Calculated properties

According to r²SCAN, tetragonal BaNi2As2 [I4/mmm] has a solar-weighted absorptance of a planar surface of 49 %, a plasmonic figure of merit −ε′/ε″ at 555 nm of 0.00, a reflectance (555 nm) of 33 %, a polarization contrast in reflectance at 555 nm of 30 points and a second-largest principal plasma energy ħω_p as a fraction of the largest of 1.
At the r²SCAN level, Mg5Ga3 [Pnma, no. 62] shows a solar-weighted absorptance of a planar surface of 18 %, a plasmonic figure of merit −ε′/ε″ at 633 nm of 1.23, a reflectance (633 nm) of 81 %, a daylight transmittance at a film thickness of 10 nm of 14 %, a polarization contrast in reflectance at 633 nm of 3 points and a second-largest principal plasma energy ħω_p as a fraction of the largest of 0.92.